We ran DFT (r2SCAN) on the neutral Fe vacancy in FeN (F-43m) (Fe-rich limit) and found that its energy of formation with atoms fixed at their unrelaxed positions is 5.20 eV.